1. PtNiRuTa [Pmmm]: MACE-MPA-0 (machine-learned potential) cell volume 57.48 Å³, number of atoms in the cell 4
2. Nb2SrC2 [P2/m]: DFT-PBEsol cell volume 84.98 Å³, number of atoms in the cell 5, volume per atom 17.00 Å³
3. PbCO2Cl [C2/m]: DFT-PBEsol cell volume 321.5 Å³, number of formula units Z 4, volume per atom 16.07 Å³
4. AgO [Pm-3n]: DFT (r2SCAN) cell volume (Z = 8) 208.0 Å³
5. Y6FeSi2S14 [P3]: DFT (r2SCAN) cell volume 475.6 Å³, number of formula units Z 1, volume per atom 20.68 Å³
6. low-pressure magnesium boronitride: DFT (r2SCAN) cell volume (14 atoms) 172.6 Å³
7. AgCuSc2O4 [P-6m2]: MACE-MPA-0 (machine-learned potential) cell volume 109.6 Å³, number of formula units Z 1
8. Pt2YBa [Amm2]: DFT-PBEsol cell volume (8 atoms) 200.3 Å³, volume per atom 25.04 Å³
9. CuNiMn2 [R3m]: MACE-MPA-0 (machine-learned potential) cell volume (hexagonal axes, 12 atoms) 136.9 Å³
10. TiRbCsCl6 [F-43m]: DFT-PBE cell volume 1128 Å³, number of atoms in the cell 36
11. Zn8Ag2Au3Cu [Pm]: PET-OMat-S (machine-learned potential) cell volume 234.4 Å³, number of atoms in the cell 14
12. V7Ge [I4/mmm]: DFT-PBEsol cell volume 208.9 Å³, number of atoms in the cell 16, volume per atom 13.06 Å³
13. Pb5ZnSe6 [C2/m]: DFT (r2SCAN) cell volume (Z = 2) 667.0 Å³
14. ordered Sn0.2Si0.8C [R3m]: DFT-PBE cell volume (hexagonal axes) 348.4 Å³, number of atoms in the cell 30
15. Ti3Si5Ge [C2]: PET-MAD-S 1.6 (machine-learned potential) cell volume (18 atoms) 255.0 Å³
16. InCa3O [Pm-3m]: DFT (r2SCAN) cell volume 115.6 Å³, number of formula units Z 1